Simulation summary

formula, symmetry, theory, volume [Å³ per atom]
Na3Nb3O6(BO3)2, P31m, r2SCAN, 13.0